First-principles data

| Formula | Symmetry | Functional | S_vib at 50 K [J/(mol K)] | S_vib at 100 K [J/(mol K)] | S_vib at 200 K [J/(mol K)] | S_vib at 298 K [J/(mol K)] | S_vib at 600 K [J/(mol K)] | S_vib at 1000 K [J/(mol K)] |
|---|---|---|---|---|---|---|---|---|
| Fe1 Mg3 O8 Si2 | #26 | r²SCAN+U | 6 | 32 | 118 | 202 | 396 | 561 |
| Ca3 Ga2 N4 | #15 | r2SCAN | 9.0 | 40.5 | 117.0 | 182.7 | 321.3 | 432.0 |
| Ba1 Fe2 Gd1 O5 | #51 | r²SCAN+U | 18.0 | 62.1 | 148.5 | 217.8 | 360.0 | 470.7 |
| Br6 Mn1 Rb4 | #167 | r²SCAN+U+rVV10 | 114 | 258 | 434 | 541 | 732 | 871 |
| C3 Lu2 N6 | #167 | r2SCAN | 20 | 63 | 143 | 208 | 351 | 472 |
| Ga1 O3 V1 | #63 | r²SCAN+U | 2.5 | 14.0 | 47.0 | 79.0 | 151.5 | 212.0 |
| Ag1 Cr1 O6 Te1 | #9 | r2SCAN | 11.7 | 42.3 | 108.0 | 167.4 | 299.7 | 408.6 |
| ordered Hg₀.₅Cd₀.₅S | #156 | r²SCAN+rVV10 | 19.4 | 36.8 | 63.2 | 81.2 | 114.8 | 140.0 |